Computed values

With r²SCAN+rVV10, we obtain for the palladium rhodium selenide PdRh$_{3}$Se$_{8}$ [C2/m] a mean atomic volume of 20 Å³ per atom.

With TM, we obtain for Cd3HgS4 [R3m] (+3% biaxial strain in the (11-20) plane) a mean atomic volume of 26 Å³ per atom.

Calculations on intermetallic Ta$_{6}$Mo [C2/m] with r2SCAN yield a colour parameter L* of 74, a CIELAB red-green coordinate a* of 2, a b* value of 0.00 and a metric chroma C*$_{ab}$ of 2.

With r2SCAN, we obtain for intermetallic LaRh$_{3}$Sn$_{2}$ [P6/mmm] a free-carrier plasma frequency of 4.16 eV, a root mean square (RMS) electron velocity on the Fermi surface of 5.52 ×10⁵ m/s, a ρ$_{0λ}$ product of 18.3 ×10⁻¹⁶ Ω m², a lowest Drude plasma frequency of 2.32 eV, a ħω_p (max) of 6.41 eV and a ρλ product along the best axis of 8.65 ×10⁻¹⁶ Ω m².

With WC, we obtain for SnPbMg$_{2}$Se$_{2}$Te$_{2}$ [P3m1] (-3% biaxial strain in the (0001) plane, other dimensions held) a calculated band-gap energy of 0.7 eV.

With r2SCAN, we obtain for Sc5GeSe5 [C2/m] a calculated density of 4.73 g/cm^3, an energy above the convex hull of competing phases of -18 meV atom⁻¹, a cohesive energy (E$_{coh}$) of 5.12 eV/atom and a total density of states (TDOS) at E$_{F}$ of 0.23 per eV per atom.

With GW (G₀W₀@r²SCAN), we obtain for KCdVO4 [Cmcm] a calculated band-gap energy of 5.3 eV.

With r2SCAN, we obtain for a (110)-oriented surface of lithium strontium iron nitride LiSr$_{2}$Fe$_{2}$N$_{3}$ [C2/c] (FeN termination above Sr) a vertical relaxation of surface nitrogen (negative towards the centre of the slab) of -0.28 angstrom and a vertical relaxation of surface iron (negative towards the centre of the slab) of -0.25 angstrom.